Calculated properties

When TiOsP in P-62m is calculated with PET-OMat-S (machine-learned potential), the unit cell volume is 126.5 Å³ and the number of formula units Z is 3.
When Ba2ZnGe in Fm-3m is calculated with MS1, the unit cell volume is 533.6 Å³ and the number of atoms in the cell is 16.
We ran SG4 on Ti₃Ge in Pm3̄n, no. 223 and found that its unit cell volume (8 atoms) is 124.3 Å³ and its volume per atom is 15.54 Å³.
We ran DFT (r2SCAN) on TlAuP2 in R3m and found that its unit cell volume (hexagonal axes, 12 atoms) is 288.1 Å³ and its volume per atom is 24.01 Å³.
When CuAu-ordered Ga₂PAs is calculated with DFT (LDA), the unit cell volume is 82.87 Å³ and the number of atoms in the cell is 4.
When olivine-type Mg₂SnS₄ is calculated with DFT-PBE, the unit cell volume is 623.7 Å³ and the number of formula units Z is 4.
When Hf(BH₄)₄ in P4̄3m, no. 215 is calculated with r2SCAN+rVV10, the unit cell volume (Z = 1) is 189.0 Å³ and the volume per atom is 9.000 Å³.
When palladium in R3̄m, no. 166 is calculated with SG4, the unit cell volume (hexagonal axes, 9 atoms) is 131.0 Å³.
When L12 FePd3 in Pm-3m is calculated with revPBE, the unit cell volume (Z = 1) is 60.04 Å³.
When NaTl₄Br₃I₂ in C2/m, no. 12 is calculated with hybrid DFT (HSE06), the unit cell volume is 789.8 Å³ and the number of atoms in the cell is 20.
We ran PET-MAD-S 1.6 (machine-learned potential) on lithium niobate in P2₁/c, no. 14 and found that its unit cell volume (Z = 8) is 478.2 Å³.
When aluminum antimonide in P4/mmm, no. 123 is calculated with DFT-PBEsol, the unit cell volume is 44.28 Å³ and the number of formula units Z is 1.
We ran r2SCAN+SOC on LiPtPd₂ in Cmmm, no. 65 and found that its unit cell volume (Z = 2) is 113.7 Å³.
We ran rVV10 on LaScI2Br2 in Pm and found that its unit cell volume (Z = 1) is 203.3 Å³.
When Cs₄CuAgNb₂S₈ in F222, no. 22 is calculated with PET-OMat-S (machine-learned potential), the unit cell volume (Z = 4) is 2133 Å³.
When HgCd3S2Te2 in P3m1 is calculated with DFT-PBEsol, the unit cell volume is 472.1 Å³ and the number of formula units Z is 2.
When rutile-type magnesium hydride is calculated with PET-OMAD-S (machine-learned potential), the unit cell volume (6 atoms) is 60.17 Å³.
When fluorite-type SrCl2 in Fm-3m is calculated with BEEF-vdW, the unit cell volume (12 atoms) is 357.8 Å³.
We ran DFT (r2SCAN) on copper ferrite in Cm, no. 8 and found that its unit cell volume (Z = 8) is 588.0 Å³ and its volume per atom is 10.50 Å³.
We ran DFT (r2SCAN) on GeSeS₂ in P1̄, no. 2 and found that its unit cell volume is 687.1 Å³ and its number of formula units Z is 6.
When L12 NbRu₃ in Pm3̄m, no. 221 is calculated with DFT (r2SCAN), the unit cell volume (Z = 1) is 58.21 Å³ and the volume per atom is 14.55 Å³.
We ran hybrid DFT (HSE06) on Cd₂HgZnSe₄ in Cm, no. 8 and found that its unit cell volume (16 atoms) is 440.7 Å³.
When NbV₃O₈ in Cmmm, no. 65 is calculated with r2SCAN+U, the unit cell volume is 250.3 Å³ and the number of atoms in the cell is 24.
We ran SCAN+rVV10 on AgAlSnS₄ in I4̄, no. 82 and found that its unit cell volume is 328.7 Å³ and its number of atoms in the cell is 14.
We ran DFT-PBE on WPbSi₂O₈ in Pm, no. 6 and found that its unit cell volume (Z = 1) is 140.7 Å³.
When In4AlSb5 in I-4m2 is calculated with DFT-PBEsol, the unit cell volume (20 atoms) is 669.1 Å³ and the volume per atom is 33.46 Å³.
We ran MEAM (force field) on titanium aluminide in P6̄m2, no. 187 and found that its unit cell volume (2 atoms) is 33.53 Å³.
When PdCoGe₂ in Pmn2₁, no. 31 is calculated with DFT-PBE, the unit cell volume is 120.5 Å³, the number of atoms in the cell is 8 and the volume per atom is 15.06 Å³.
When B20 CoSi in P213 is calculated with GFN1-xTB (tight binding), the unit cell volume (Z = 4) is 91.99 Å³.
When Be15FeO16 in Cm is calculated with DFT (r2SCAN), the unit cell volume (64 atoms) is 458.2 Å³.
We ran DFT (r2SCAN) on La₆N₂Se₃S in C2/m, no. 12 and found that its unit cell volume is 585.6 Å³ and its number of formula units Z is 2.
We ran PET-OMAD-S (machine-learned potential) on Pt₉Ag₂Au₄ in P1̄, no. 2 and found that its unit cell volume is 234.6 Å³ and its number of formula units Z is 1.